MS-B86bl predicts that In3GaAs4 in Pm-3m has a unit cell volume (8 atoms) of 177.5 Å³.

MACE-MPA-0 (machine-learned potential) predicts that Zn2PbO4 in Fd-3m has a cell volume V (Z = 8) of 712.7 Å³ and a volume per atom of 12.73 Å³.

DFT-r2SCAN predicts that NbGe2 in Pnma has a cell volume of 204.1 Å³ and a number of formula units Z of 4.

rVV10 predicts that NbMoSe4 in Amm2 has a conventional cell volume (Z = 2) of 265.6 Å³.

DFT-r2SCAN gives KTi6Bi2 in P4/mmm a volume of the unit cell of 213.8 Å³ and a number of atoms in the cell of 9.

DFT-PBEsol predicts that Ni3Fe2S2 in R-3m has a unit-cell volume (hexagonal axes, 21 atoms) of 265.2 Å³.

DFT-r2SCAN gives Cs3NaAu4 in I-43m a unit cell volume of 589.9 Å³ and a number of formula units Z of 2.

DFT-r2SCAN predicts that Na2TaNbO6 in P21 has a unit-cell volume of 235.2 Å³ and a number of atoms in the cell of 20.

DFT-r2SCAN predicts that Sc3BiSe4S2 in P21/m has a conventional cell volume of 462.9 Å³ and a number of formula units Z of 2.

DFT-r2SCAN predicts that trirutile MgTa2O6 has a conventional cell volume (18 atoms) of 204.8 Å³ and a volume per atom of 11.38 Å³.

r²SCAN+rVV10 predicts that KBaInP2 in Pbcm has a volume of the unit cell of 613.4 Å³ and a number of formula units Z of 4.

MACE-MPA-0 (machine-learned potential) predicts that L12 HfIr3 has a cell volume V (Z = 1) of 62.68 Å³ and a volume per atom of 15.67 Å³.